Formula  Space group  Case  Theory  Remark  Result  experiment
non-crystalline InGaZnO4  -  Mn_Ga, site-averaged  DFT (r2SCAN)  the same calculation in HSE06 failed its lab check; a learned potential made the glass  transition level above valence band (+2/+1) -0.15 eV; transition level above valence band (+1/0) 1.03 eV; transition level above valence band (0/-1) 2.21 eV  -
RbBSe3  No. 14  Br_{Se} defect, site multiplicity 4, Wyckoff letter e, coordinates 0.04 0.69 0.86  DD-RSH-CAM  further charges may be stable  transition level above valence band (+1/-1) 1.71 eV; transition level below conduction band (+1/-1) 1.57 eV  -
Ge4SeS3  No. 2  F_{S} defect, on the 2i (0.3, 0.81, 0.85) site  r2SCAN+rVV10 with HSE06 band edges  -  transition level above valence band (+1/-1) 0.90 eV; transition level below conduction band (+1/-1) 0.73 eV  -
MgZnS2  No. 26  V_{S} defect, 2a position with (x, y, z) = (0, 0.17, 0.39)  r2SCAN with HSE06 band edges  -  transition level above valence band (+2/0) 2.20 eV; transition level below conduction band (+2/0) 1.68 eV; transition level above valence band (0/-1) 3.40 eV; transition level below conduction band (0/-1) 0.49 eV; transition level above valence band (-1/-2) 3.75 eV; transition level below conduction band (-1/-2) 0.14 eV  -
InSiS3  No. 12  As_{S} defect, on the 4i (0.43, 0, 0.74) site  hybrid DFT (HSE06)  further charges may be stable  transition level above valence band (+3/+1) 0.08 eV; transition level below conduction band (+3/+1) 2.21 eV; transition level above valence band (+1/-1) 0.83 eV; transition level below conduction band (+1/-1) 1.46 eV  -
CaMg3SiN4  No. 88  C_{N} defect, 16f lattice site located at 0.05, 0.43, 0.7  r2SCAN with HSE06 band edges  -  transition level above valence band (+1/0) 0.95 eV; transition level below conduction band (+1/0) 2.76 eV; transition level above valence band (0/-1) 1.66 eV; transition level below conduction band (0/-1) 2.04 eV  -
Lu2Ge2O7  P-1  interstitial H  DD-RSH-CAM  -  transition level above valence band (+1/-1) 5.10 eV; transition level below conduction band (+1/-1) 1.81 eV  -
LiCa2C3H  No. 127  V_{C} defect, Wyckoff 2d, x = 0, y = 0.5, z = 0  r2SCAN with HSE06 band edges  -  transition level above valence band (+2/+1) 0.96 eV; transition level below conduction band (+2/+1) 1.04 eV; transition level above valence band (+1/0) 1.12 eV; transition level below conduction band (+1/0) 0.87 eV; transition level above valence band (0/-1) 1.58 eV; transition level below conduction band (0/-1) 0.42 eV  -
Ta2PdS6  C2/m  Ta on Pd's site  hybrid DFT (HSE06)  -  transition level above valence band (+1/0) 0.29 eV; transition level below conduction band (+1/0) 0.02 eV  -
beta-Si3N4  -  B_{Si}-V_{N} complex  hybrid DFT (HSE06)  -  transition level above valence band (+2/0) 1.16 eV; transition level below conduction band (+2/0) 4.62 eV  -
amorphous Al2O3  -  interstitial Ni, mean over sites  DFT (r2SCAN)  the same calculation in HSE06 failed its lab check; a learned potential made the glass  transition level above valence band (+3/+2) -0.56 eV; transition level above valence band (+2/+1) 1.72 eV; transition level above valence band (+1/0) 3.08 eV  -
baddeleyite-type HfO2  -  S_{O}-V_{O} complex  hybrid DFT (HSE06)  a level of S_O–v_O may be missing  transition level above valence band (0/-2) 5.35 eV; transition level below conduction band (0/-2) 0.33 eV  -
Sr3Mg2Cu2As4  No. 164  C_{As} defect, 2d (1/3, 2/3, z) with z = 0.61  DD-RSH-CAM  -  transition level above valence band (0/-1) 0.02 eV; transition level below conduction band (0/-1) 1.12 eV  -
La2Zr2O7  No. 227  H_{i} defect  r2SCAN with HSE06 band edges  further charges may be stable  transition level above valence band (+1/-1) 3.29 eV; transition level below conduction band (+1/-1) 2.32 eV  -
wurtzite ZnO  P63mc  As on O's site  r2SCAN with HSE06 band edges  further charges may be stable  transition level above valence band (+3/+1) 0.90 eV; transition level below conduction band (+3/+1) 1.63 eV; transition level above valence band (0/-1) 2.00 eV; transition level below conduction band (0/-1) 0.53 eV  ZnO (P63mc): defect level above the valence band = 164 meV (for As, As-related acceptor, deeper of two, photoluminescence)
Li7NbO6  No. 146  Mg_{Li} defect, 3a position with (x, y, z) = (0, 0, 0)  r2SCAN with HSE06 band edges  further charges may be stable; The perfect crystal gains by a distortion that a defect or a carrier set off in another calculation, so it is probably unstable at 0 K, and these numbers are for the undistorted form  transition level above valence band (+1/0) 4.04 eV; transition level below conduction band (+1/0) 1.33 eV  -